{"formula": "orthorhombic Ir1 La1 Zn1", "sg": "Pnma, No. 62", "xc": "r²SCAN", "perceptual lightness L*": 79, "colour parameter a*": -2, "color parameter b*": 1, "C*ab": 3}
{"formula": "triclinic C7H4AsF7N4S3", "sg": "P-1, No. 2", "xc": "r2SCAN+rVV10", "n(C 2p) per atom summed over filled states": 2.6, "occupied C 2p band center relative to the valence band maximum [eV]": -4.47, "n(H 1s) per atom summed over filled states": 0.7, "occupied H 1s band center relative to the valence band maximum [eV]": -5.20, "n(As 4s) per atom summed over filled states": 0.6, "occupied As 4s band center relative to the valence band maximum [eV]": -11.05}
{"formula": "Ba2Mo3O10", "sg": "C2/m", "xc": "r2SCAN+U", "G-modulus [GPa]": 55.2, "Young's modulus of elasticity [GPa]": 141, "Poisson ratio": 0.27, "ρ [g cm⁻³]": 5.88, "incompressibility K [GPa]": 101, "universal elastic anisotropy index": 0.33}
{"formula": "monoclinic Hf1 Mg2 N4 Zr1", "sg": "P2/m, No. 10", "xc": "HSE", "calculated minimum vertical band gap [eV]": 2.116}